Computed values

[GGA-PBEsol] CsCl-type RuGa: calculated band-gap energy = 0.00 eV
[HSE06 hybrid DFT] shcherbinaite (vanadia): calculated band-gap energy = 3.26 eV; vs measured: band gap = 2.4 eV
[HSE06 hybrid DFT] orthorhombic lead chlorobromide (space group #62): calculated band-gap energy = 4.34 eV
[SCAN] rhombohedral NaNCO (space group #160), under 7.5 GPa pressure: calculated band-gap energy = 5.15 eV